Simulation summary

- RuBiO5 (space group #9): r2SCAN+rVV10 magnetic moment per atom 0.00 Bohr magnetons per atom
- Ba2Ni2Zn7 (space group P-1): r2SCAN volume per atom 20.5 Å³/atom
- Sn2CuPd (space group #11): r2SCAN width of the hyperbolic region 0.00 eV, interband ε2 averaged over 800–2500 nm 59
- ScNi5Sb (space group P4/mmm): r2SCAN Sc 3d orbital occupancy per atom 2.0, occupied Sc 3d band center relative to the Fermi level -2.62 eV, Ni 3d orbital occupancy per atom 8.9, occupied Ni 3d band center relative to the Fermi level -1.94 eV, Sb 5s orbital occupancy per atom 1.6, occupied Sb 5s band center relative to the Fermi level -10.53 eV
- Bi2TeS5 (space group #63), p-type carriers: r2SCAN + spin-orbit coupling (remark: The undoped crystal's own electrons and holes change the coefficient by 10 μV/K or more up to 10¹⁹ per cm³ at 600 K and up to 10²⁰ at 900 K, and the second set's often at heavier doping and lower temperature too. Those values, of which some even have their sign reversed, hang on the gap, and on giving electrons and holes the same relaxation time. r2SCAN usually makes a gap too narrow. HSE06 gives these bands a gap of 0.59 eV) Seebeck coefficient α for a doping density of 1e+18/cm³ at 900 K -186 μV K⁻¹, Seebeck coefficient α for a doping density of 1e+19/cm³ at 900 K -132 μV K⁻¹, Seebeck coefficient α for a doping density of 1e+20/cm³ at 900 K 225 μV K⁻¹, Seebeck coefficient α for a doping density of 1e+21/cm³ at 900 K 129 μV K⁻¹
- NpScCaO6 (space group #163): r2SCAN shifted to the HSE06 gap ordinary refractive index at 589 nm 2.21, index of refraction along c at a wavelength of 589 nm 2.01
- Pt4MnCa2Si3 (space group #115): r2SCAN B0 130 GPa
- La4N2Se3 (space group #15), interstitial La: r2SCAN+rVV10 with HSE06 band edges (remark: further charges may be stable) no. of unpaired e⁻ (charge +3) 0.00, no. of unpaired e⁻ (charge +2) 1
- VNb4Ta18CrS16 (space group #6): r2SCAN+rVV10 volume per atom 17.9 Å³/atom
- Ba3Al2Sn2 (space group Immm), neutral Sn vacancy, Sn-rich: r2SCAN E_f 2.93 eV
- Sr2Pt4Sb3As (space group P-4m2): r2SCAN reflectivity (450 nm) 34 %, reflectivity (550 nm) 50 %, reflectivity (633 nm) 52 %, reflectivity (650 nm) 53 %
- PaMn4Li3O12 (space group #204): r2SCAN+U volume per atom 9.4 Å³/atom
- Al4Cu2Hf3 (space group #12): r2SCAN density of electronic states at εF 0.40 per eV per atom
- B6NP5 (space group #156): PET-MAD-S 1.6 (machine-learned potential) formation enthalpy -0.38 eV per atom
- Au6Zn (space group P4/mmm): r2SCAN formation enthalpy -0.02 eV per atom
- InAu10Ba (space group #47): r2SCAN formation enthalpy -0.26 eV per atom
- ZnMg3Ca2 (space group #166): r2SCAN+D3(BJ) D(E) averaged from about 0.4 eV below to about 0.4 eV above EF 0.599 states/eV per atom
- C19H16FeOS (space group #1): r2SCAN+rVV10 formation enthalpy -0.01 eV per atom
- wurtzite aluminum nitride, Si incorporated on the Al sublattice complexed with Be incorporated on the Al sublattice: HSE06 μ_spin(q = +1) 1 μ_B, μ_spin(q = 0) 0 μ_B
- ZnWO4(010) with a Ru(10-10) overlayer: r2SCAN+rVV10 shortest nearest-neighbour distance across the interface 2.07 Å, interfacial dipole 0.411 eV
- Mo3Np2Si4 (space group #14): r2SCAN elastic modulus c11 275 GPa, elastic modulus c12 101 GPa, elastic modulus c13 90.3 GPa, elastic modulus c22 277 GPa, elastic modulus c23 87.2 GPa, elastic modulus c33 301 GPa
- TaSc2BiO8 (space group #65): r2SCAN formation enthalpy -2.76 eV per atom
- BiNa2Rb4Sb (space group #187): r2SCAN+rVV10 density-of-states mass of conduction electrons 0.13 m_0, effective density of states in the conduction band at room temperature 1.2e+18 cm⁻³, energy of the next conduction band above the lowest one 1.71 eV, effective mass of a hole (m*h) 2.4 m_0, mdh* 3.7 m_0, effective density of states in the valence band at room temperature 1.8e+20 cm⁻³
- C12H15NOS (space group #2): r2SCAN+rVV10 shifted to the HSE06 gap index of refraction at 589 nm for light polarized almost perpendicular to the ac-plane 1.66, RI at 589 nm (21° from the c axis) 1.94, refractive index at 589 nm in a direction 37° from the a axis 2.15